Simulation summary

With r2SCAN with spin–orbit coupling, we obtain for Cs₂B₆H₆ (space group Fm-3m, no. 225) a spin-orbit split-off energy of 0.10 eV, a valence-band spin splitting Δv of 0.00 meV, a spin-splitting parameter α of the valence band of 0.00 eV Å, a spin splitting of the conduction band of 0.00 meV and a coefficient α of the linear-in-k spin splitting in the conduction band of 0.00 eV Å.
With r2SCAN with spin–orbit coupling, we obtain for Ca6HfS8 (space group Fm-3m) a spin-orbit split-off energy of 0.12 eV, a valence-band spin splitting Δv of 0.00 meV, a spin-splitting parameter α of the valence band of 0.00 eV Å, a conduction-band split-off energy of 0.093 eV and a spin splitting of the conduction band of 0.00 meV.
Calculations on Ca₄SbAsO (space group I4mm, no. 107) with r2SCAN with spin–orbit coupling yield a spin-orbit split-off energy of 0.39 eV, a valence-band spin splitting Δv of 0.00 meV and a spin splitting of the conduction band of 0.00 meV.
With r2SCAN with spin–orbit coupling, we obtain for wurtz-stannite AgCd₂GaSe₄ (space group Pmn2₁, no. 31) a spin-orbit split-off energy of 0.26 eV, a valence-band spin splitting Δv of 0.00 meV, a spin-splitting parameter α of the valence band of 0.18 eV Å, a spin splitting of the conduction band of 0.00 meV and a coefficient α of the linear-in-k spin splitting in the conduction band of 0.07 eV Å.